DFT results

1. In6MoO12 (R-3): PET-OMat-S (machine-learned potential) cell volume (hexagonal axes) 728.5 Å³, number of atoms in the cell 57
2. La2S3 (R-3c): OFR2 volume of the unit cell (hexagonal axes, 30 atoms) 861.9 Å³, volume per atom 28.73 Å³
3. Tl2MnFCl3 (Immm): CHGNet 0.3.0 (machine-learned potential) (remark: not the ground state) unit cell volume (Z = 2) 371.0 Å³, volume per atom 26.50 Å³
4. VMoSiGe (Pmm2): PET-OMAD-S (machine-learned potential) unit cell volume 114.5 Å³, number of atoms in the cell 8, volume per atom 14.32 Å³
5. CdTe (P4_2/mnm): Stillinger-Weber (force field) cell volume V 294.6 Å³, number of formula units Z 4
6. TaNbMoWSe8 (Pmm2): rev-vdW-DF2 unit cell volume 255.4 Å³, number of formula units Z 1
7. Sn2HgSeTe2 (C2): HSE03 unit cell volume (Z = 2) 352.7 Å³, volume per atom 29.39 Å³
8. ordered ZnSe0.5Te0.5 (I-42d): DFT (r2SCAN) conventional cell volume 408.4 Å³, number of atoms in the cell 16
9. CoPtGe2 (Pmn2_1): DFT (r2SCAN) unit cell volume (Z = 2) 118.5 Å³
10. Be2SnSiAs4 (I-4): DFT (r2SCAN) cell volume 329.4 Å³, number of atoms in the cell 16
11. BaCu2Se2 (Pnma): r²SCAN+D3 unit cell volume (20 atoms) 423.8 Å³, volume per atom 21.19 Å³
12. cubic CoSe2: HSEsol cell volume V (Z = 4) 198.7 Å³
13. Pb2Si4C3Ge3 (P3m1): optB88-vdW unit cell volume 215.2 Å³, number of atoms in the cell 12
14. TaWC2 (Fd-3m): DFT (PBE) volume of the unit cell (64 atoms) 694.9 Å³
15. Na2CuAsSe4 (I-42m): HISS volume of the conventional unit cell (Z = 2) 426.9 Å³
16. Rh3Ge5 (P2_1/c): DFT (r2SCAN) cell volume V (64 atoms) 1043 Å³
17. Fe4As (Pm-3m): DFT (LDA) unit cell volume 74.58 Å³, number of formula units Z 1, volume per atom 14.92 Å³
18. BaSrSn2O4 (P2_1): SevenNet-l3i5+D3(BJ) (machine-learned potential) conventional cell volume 298.6 Å³, number of formula units Z 2, volume per atom 18.66 Å³
19. Al4N3P (Pm): DFT (r2SCAN) volume of the conventional unit cell (Z = 1) 99.59 Å³
20. KTeF5 (Pbcm): DFT (r2SCAN) cell volume V 485.0 Å³, number of formula units Z 4, volume per atom 17.32 Å³
21. rock-salt TiN (Fm-3m): DFT (PBEsol) unit cell volume (Z = 4) 74.65 Å³, volume per atom 9.331 Å³
22. InAlN2 (R3m): PET-OMAD-S (machine-learned potential) cell volume (hexagonal axes) 154.9 Å³, number of formula units Z 3
23. C11b NbSi2: DFT (PBEsol) unit cell volume (Z = 2) 86.89 Å³
24. Nb2RhAu (P4/mmm): DFT (r2SCAN) unit cell volume 65.88 Å³, number of formula units Z 1
25. Na2SnI2Cl2 (Cmmm): DFT (PBEsol) cell volume V 439.0 Å³, number of formula units Z 2, volume per atom 31.36 Å³
26. Ba2Pd3O4Cl2 (I4/mmm): hybrid DFT (HSE06) cell volume 461.8 Å³, number of atoms in the cell 22
27. Li3In(PO4)2 (C2/m): DFT (r2SCAN) volume of the conventional unit cell 283.9 Å³, number of atoms in the cell 28
28. Lu2PaS4 (P2/m): DFT (r2SCAN) cell volume 160.3 Å³, number of formula units Z 1, volume per atom 22.90 Å³
29. Ni3CoO4 (R-3m): r²SCAN+U conventional cell volume (hexagonal axes) 222.5 Å³, number of formula units Z 3
30. La2TeS (P63/mmc): DFT (r2SCAN) cell volume (8 atoms) 238.7 Å³
31. SnPbTe2 (R-3m): DFT (PBE) cell volume V (hexagonal axes) 413.4 Å³, number of atoms in the cell 12
32. Fe5CoTe6 (R-3): DFT (PBEsol) (remark: doubtful) unit cell volume (hexagonal axes) 617.4 Å³, number of atoms in the cell 36